Computed values

formula; space group; theory; result
MnTc₂O₄; #227; r2SCAN+U; cell volume (56 atoms) 653.5 Å³
Sc₃Ni₈Zn₃Al₂; #221; r²SCAN; cell volume (Z = 1) 208.0 Å³
Cd₆Ti₆TeO₂₀; #1; r²SCAN; "cell volume 380.8 Å³; number of formula units Z 1"
LaHTe; P63/mmc; GGA-PBE; cell volume (Z = 2) 137.6 Å³
Cs3CoFeWN4; P-1; r²SCAN; "cell volume (20 atoms) 478.2 Å³; volume per atom 23.91 Å³"
Na4Hg2SbAs; Amm2; PET-MAD-S 1.6 (machine-learned potential); "cell volume 413.2 Å³; number of atoms in the cell 16"
W2MoTiTe8; P3m1; rev-vdW-DF2; "cell volume 309.4 Å³; number of formula units Z 1; volume per atom 25.78 Å³"
Cu₃Mn₃Se₈; #166; r²SCAN; "cell volume (hexagonal axes) 839.6 Å³; number of atoms in the cell 42"